{"compound": "Ni3Ir intermetallic", "space_group": "R-3m, #166", "method": "r2SCAN", "unit-cell volume (hexagonal axes, 12 atoms) [Å³]": 142.2, "volume per atom [Å³]": 11.85}
{"compound": "gold indium oxide AuInO2", "space_group": "R-3m, #166", "method": "MACE-MPA-0 (machine-learned potential)", "cell volume V (hexagonal axes, Z = 3) [Å³]": 186.8, "volume per atom [Å³]": 15.57}
{"compound": "Rb2Hf2O5", "space_group": "P4/mmm", "method": "optB88-vdW", "conventional cell volume (Z = 1) [Å³]": 149.4, "volume per atom [Å³]": 16.60}
{"compound": "Mg3WAu12 intermetallic", "space_group": "P4/mmm, #123", "method": "EAM (force field)", "conventional cell volume [Å³]": 282.4, "number of formula units Z": 1}